Computed values

HSE06 predicts that Y_La–Oᵢ in A-type La₂O₃ has a spin magnetic moment in the +2 charge state of 0 μ_B, a spin magnetic moment in the 0 charge state of 0 μ_B and a spin magnetic moment in the -2 charge state of 0 μ_B.
r²SCAN predicts that cubic ZrRhIrZn (F-43m) has a formation enthalpy of -0.80 eV atom⁻¹.
In experiments on CrF3 (R-3c), the bulk modulus is 29.2 GPa. r2SCAN+U predicts that rhombohedral CrF₃ (R-3c) has a bulk modulus B_0 of 44 GPa.
r²SCAN predicts that Zn3AsP (P21/m) has a stiffness matrix element C44 of 14.6 GPa, a stiffness matrix element C55 of 34.1 GPa, a stiffness matrix element C66 of 39.8 GPa, a stiffness matrix element C15 of 14.8 GPa, a stiffness matrix element C25 of 7.5 GPa and a stiffness matrix element C35 of 10.9 GPa.
r²SCAN gives orthorhombic MgPd₈Al₂ (Immm) a V_zz(Mg) of 0.29 ×10²¹ V/m², a η of the EFG at Mg of 0.52, a magnitude of the Mg quadrupole coupling constant of 1.42 MHz, a highest NQR transition frequency for Mg of 0.405 MHz, a V_zz(Al) of 0.62 ×10²¹ V/m² and a η of the EFG at Al of 0.80.
r2SCAN+rVV10 predicts that amorphous Sn50In25Zn25 oxide (remark: a learned potential made the glass) has a high-frequency dielectric constant of 4.34 and a static dielectric constant ε_0 of 16.2.
r²SCAN predicts that NiAuSn6 (R-3) has a Fermi-level density of states g(E_F) in the presence of SOC of 0.42 per eV per atom.
r²SCAN predicts that orthorhombic Nd₂CoC (Immm) has a crystal density of 6.50 g/cm³, a formation energy with respect to competing phases of -24 meV atom⁻¹ and a Fermi-level density of states of 0.57 per eV per atom.
r2SCAN+rVV10 predicts that orthorhombic CsTl₄Br₅ (Immm) has an energy above the convex hull of 44 meV atom⁻¹, a cohesive energy of the solid of 2.89 eV atom⁻¹, a crystal density of 5.90 g/cm³ and a DFT+SOC formation energy of -1.062 eV atom⁻¹.
r2SCAN+rVV10 predicts that the rhombohedral LiTaI₆ (11-23) surface (R-3) has a surface energy per unit area of 0.21 J/m2.
r²SCAN gives Mn2RhPd (Cmmm) a V_zz(Mn) of -1.66 ×10²¹ V/m², a η of the EFG at Mn of 0.00, a magnitude of the Mn quadrupole coupling constant of 13.2 MHz, a highest NQR transition frequency for Mn of 3.97 MHz, a V_zz(Rh) of 2.06 ×10²¹ V/m² and a η of the EFG at Rh of 0.46.
PET-OMAD-S (machine-learned potential) predicts that Pb3ZnSTeSe2 (Amm2) has a θ_D^el of 145.5 K.
r²SCAN gives Ba8Ti3Nb4O24 (P3m1) an average Bader charge of Ba of 1.60 e, an average Bader charge of Ti of 2.30 e, an average Bader charge of Nb of 2.78 e and an average Bader charge of O of -1.29 e.
r²SCAN predicts that hexagonal Hf₃NiRh₂Al₃ (P-62m) has a bare intraband plasma frequency ħω_p of 3.33 eV, a minimum Drude plasma frequency over polarization directions of 1.90 eV, a lowest plasmon energy ħω_pl of 17.82 eV, a solar absorptance α_s (opaque) of 44 %, a fraction of daylight transmitted by a 10-nm-thick film of 18 % and a spectral width of the hyperbolic regime of 0.13 eV.
r2SCAN+rVV10 predicts that monoclinic Ba₅WN₅ (C2/m) has an energy above the convex hull of 3 meV atom⁻¹, a cohesive energy of the solid of 4.99 eV atom⁻¹, a crystal density of 5.48 g/cm³ and a DFT+SOC formation energy of -1.029 eV atom⁻¹.
optB86b-vdW gives orthorhombic SnGeSeS (Pmc2₁) a crystal density of 5.28 g/cm³ and a formation energy with respect to competing phases of 3 meV atom⁻¹.
HSE06 gives the monoclinic Ag₂Al₂Se₃S (20-1) surface (C2) (outermost layer Se, subsurface Al, from the bulk band edges) a surface electron affinity χ of 4.07 eV.
r2SCAN+rVV10 gives InNpCl5 (C2/c) an energy above the convex hull of 189 meV atom⁻¹, a cohesive energy of the solid of 3.84 eV atom⁻¹, a crystal density of 4.20 g/cm³ and a DFT+SOC formation energy of -1.816 eV atom⁻¹.
r²SCAN gives tetragonal Pd₆PtCu (P4/mmm) an interband contribution to ε_2 at 3 eV of 9.9 and an interband contribution to ε_2 at 5 eV of 5.0.
HSE06 gives BiCd2PaO6 (R3) a calculated E_g (direct) of 3.98 eV, a calculated SOC-corrected band gap of 3.41 eV and a calculated direct band gap with SOC of 3.72 eV.
r2SCAN+rVV10 gives the PtSi (101)/AlInP₂ (112) [zincblende (110)] interface a minimum distance across the interface d_min of 2.27 Å and an interfacial dipole energy of 0.28 eV.
HSEsol predicts that orthorhombic Ca₄PdPtAu₂P₄ (Imm2) (remark: doubtful) has an electronic density of states near the Fermi level (within about 0.4 eV) of 0.178 states/eV per atom.
r2SCAN+rVV10 gives the Pb (111)/Cu (100) interface, fit 2 a work of interfacial separation of 1.90 J/m2, a minimum distance across the interface d_min of 2.68 Å and a contact potential across the interface of -0.860 eV.
r2SCAN with HSE06 band edges gives V_O in monoclinic AgTeO₃ (P2₁/m) (defect at 4f (0.26, 0.06, 0.72), referenced to the host's decomposition phases) a formation energy for E_F in the middle of the band gap of 1.10 eV.